Crystal	Space group	System	Method	Remark	Result
Tl2CrPu3O12	C2/m, No. 12	-	r²SCAN shifted to the HSE06 gap	-	calculated onset above band gap 0.15 eV; onset of direct absorption at 10 per μm 2.29 eV; direct absorption at 589 nm 2.3 per μm; efficiency of an ideal solar cell 0.5 μm thick by direct absorption 20.7 %
MnGaSn	I4/mmm	(001) surface, 6.1 Å film	HSE06	-	density of states within about 0.2 eV of the Fermi level 0.352 states/eV per atom; spin polarisation near the Fermi level 6.62 %; largest spin moment on one atom 4.029 μB
Ba3LaRu2O9	P63/mmc	-	r²SCAN and PBEsol+U	has imaginary modes	electronic permittivity 6.86; refractive index 2.62; birefringence 0.579; reflectance below the gap 0.200; electronic polarisability 36.7 Å³ per formula unit; highest polar longitudinal frequency 708 cm-1
coesite (SiO2)	C2/c	holes	HSE06 + SOC	-	Seebeck coefficient at 600 K (doping 1e+18 per cm³) 773 μV/K; Seebeck coefficient at 600 K (doping 1e+19 per cm³) 575 μV/K; Seebeck coefficient at 600 K (doping 1e+20 per cm³) 378 μV/K; Seebeck coefficient at 600 K (doping 1e+21 per cm³) 191 μV/K
Cu2HgSiTe2S2	C2	electrons	r²SCAN + SOC	The undoped crystal's own electrons and holes change the coefficient by 10 μV/K or more up to 10¹⁸ per cm³ at 600 K and up to 10¹⁹ at 900 K, and the second set's often at heavier doping and lower temperature too. Those values hang on the gap, and on giving electrons and holes the same relaxation time. r2SCAN usually makes a gap too narrow. HSE06 gives these bands a gap of 0.96 eV	highest power factor over relaxation time (with a coefficient of at least 100 microvolt per K, 300 K) 2.7 ×10¹⁰ W/(m K² s); highest power factor over relaxation time (with a coefficient of at least 100 microvolt per K, 600 K) 16 ×10¹⁰ W/(m K² s)
C17H12F4O	P-1, No. 2	-	r²SCAN+rVV10	-	electrons per atom (filled shells, C 2p) 2.7; band centre from the valence band top (filled shells, C 2p) -5.18 eV; electrons per atom (filled shells, H 1s) 0.7; band centre from the valence band top (filled shells, H 1s) -5.38 eV; electrons per atom (filled shells, O 2p) 4.3; band centre from the valence band top (filled shells, O 2p) -4.56 eV
Rb2O8IBr	I-4m2, No. 119	-	LDA	-	mean electron mass 0.46 m_e
MgHg2SeTe2	P3m1, No. 156	-	GGA-PBEsol	-	shear modulus (Hill average) 12.46 GPa; Young's modulus (Hill average) 34.00 GPa; elastic constant C11 63.49 GPa; elastic constant C12 33.82 GPa; elastic constant C13 29.06 GPa; elastic constant C33 66.15 GPa
a-Fe0.75B0.2Ni0.05	-	-	r²SCAN	a learned potential made the glass	density 7.41 g/cm³
vanadium(III) oxyfluoride (VOF)	Pnma, No. 62	temperature: 300	Boltzmann equation in r²SCAN+U	without scattering by spins	mean lattice thermal conductivity at 300 K by the Boltzmann equation in r2SCAN+U 21.77 W/(m K); lattice thermal conductivity in r2SCAN+U at 300 K in the worst direction 14.4 W/(m K); ratio of the lattice thermal conductivity in r2SCAN+U at 300 K in the best direction to that in the worst 2.5
CuNb2Te4	Pm	-	r²SCAN	-	states at Fermi level with spin-orbit coupling 0.44 per eV per atom
NaCaMn2(HPO4)2(PO4)	C2/c	-	r²SCAN+U	-	mean phonon frequency (Na) 156 cm-1; mean phonon frequency (Ca) 213 cm-1; mean phonon frequency (Mn) 192 cm-1; mean phonon frequency (H) 1535 cm-1; mean phonon frequency (P) 637 cm-1; mean phonon frequency (O) 501 cm-1
SrEu2V2O8	R-3m, No. 166	-	r²SCAN	-	other spins edge below the valence band top 3.67 eV; other spins edge above the conduction band bottom 0.26 eV
Zr2Ni3Ga	P6_3/mmc, No. 194	-	GGA-PBEsol	-	net moment 0.00 μB/atom
Gd2In	P6_3/mmc, No. 194	-	r²SCAN	metallic, and in good metals electrons carry most of the heat	bulk over shear modulus 2.07; longitudinal sound speed 3.28 km/s; transverse sound speed 1.78 km/s; mean sound speed 1.98 km/s; Debye temperature 193 K; minimum lattice thermal conductivity 0.40 W/(m K)
MgV2Se4	C2/m, No. 12	-	r²SCAN	-	electron mass (at 10° from the normal to the bc plane) 1.6 m_e; electron mass (at 10° from c) 3.3 m_e; electron mass (along b) 3.3 m_e